Simulation summary

In2Ga2SbAs3 (R3m) by r2SCAN meta-GGA -> cell volume (hexagonal axes) 652.5 Å³, number of formula units Z 3
trigonal Hf$_{5}$As$_{4}$ (P$\bar{3}$m1, no. 164) by r2SCAN meta-GGA -> cell volume V 183.9 Å³, number of atoms in the cell 9
tetragonal ScSiTe (P4/nmm, no. 129) by r2SCAN+rVV10 -> cell volume V (Z = 2) 127.0 Å³
monoclinic InGaAlBN$_{4}$ (Pm, no. 6) by SevenNet-l3i5 (machine-learned potential) -> cell volume V 86.51 Å³, number of formula units Z 1, volume per atom 10.81 Å³
orthorhombic CaInI$_{3}$ (Cmcm, no. 63) by HSEsol -> volume of the conventional unit cell (20 atoms) 764.4 Å³
hexagonal Au$_{4}$In (P$\bar{6}$m2, no. 187) by r2SCAN+rVV10 -> volume of the unit cell 182.8 Å³, number of formula units Z 2
orthorhombic W$_{2}$IrB$_{2}$ (Immm, no. 71) by r2SCAN meta-GGA -> unit-cell volume (Z = 2) 113.0 Å³
rhombohedral Hg$_{4}$Be$_{3}$Se$_{2}$Te$_{5}$ (R3m, no. 160) by DFT (PBEsol) -> volume of the unit cell (hexagonal axes) 1154 Å³, number of atoms in the cell 42
monoclinic SiO$_{2}$ (silica) (Cc, no. 9) by DFT (PBEsol) -> volume of the unit cell 368.9 Å³, number of formula units Z 8, volume per atom 15.37 Å³
monoclinic Sn$_{2}$SeTe (C2/m, no. 12) by DFT-LDA -> unit cell volume (16 atoms) 447.8 Å³, volume per atom 27.99 Å³
L12 Fe$_{3}$Ni by MACE-MPA-0 (machine-learned potential) -> unit cell volume 46.33 Å³, number of formula units Z 1
Zr2Ti3VO2 (Imm2) by r2SCAN+D3(BJ)+SOC -> unit cell volume 226.2 Å³, number of atoms in the cell 16
monoclinic Ti$_{2}$W$_{2}$Cu (Cm, no. 8) by MACE-MPA-0 (machine-learned potential) -> conventional cell volume (10 atoms) 153.9 Å³
Mg4ZrPd15 (P4/mmm) by r2SCAN meta-GGA -> cell volume (Z = 1) 307.4 Å³
Ir2PdSi2 (P4/mbm) by DFT (PBEsol) -> unit cell volume 135.6 Å³, number of atoms in the cell 10
orthorhombic Ga$_{2}$In$_{6}$SbAs$_{7}$ (Amm2, no. 38) by PET-OMat-S+D3(BJ) (machine-learned potential) -> cell volume V 891.5 Å³, number of formula units Z 2, volume per atom 27.86 Å³
monoclinic HfZrTi$_{2}$S$_{4}$Se$_{4}$ (C2/m, no. 12) by SCAN+rVV10 -> unit cell volume 535.4 Å³, number of formula units Z 2
HfNb8WC8H2 (Cm) by r2SCAN meta-GGA -> cell volume 444.4 Å³, number of formula units Z 2
NaLi4 (R-3m) by r2SCAN meta-GGA -> cell volume V (hexagonal axes) 364.3 Å³, number of formula units Z 3
monoclinic W$_3$TaNaO$_{12}$ (C2/c) by HSE06 hybrid DFT -> unit cell volume 1099 Å³, number of atoms in the cell 68
monoclinic Ba$_{2}$ZnGa$_{2}$ (C2/m, no. 12) by r2SCAN meta-GGA -> unit cell volume 589.0 Å³, number of atoms in the cell 20
trigonal NbMoS$_{3}$Se (P3m1, no. 156) by GFN1-xTB (tight binding) -> cell volume V 104.4 Å³, number of formula units Z 1
monoclinic Sc$_{2}$Br$_{4}$ICl (Cm, no. 8) by MACE-MPA-0+D3(BJ) (machine-learned potential) -> unit cell volume 496.3 Å³, number of formula units Z 2
tetragonal Ti$_{2}$AgLi (P4mm, no. 99) by r2SCAN+D3(BJ) -> volume of the unit cell 66.32 Å³, number of formula units Z 1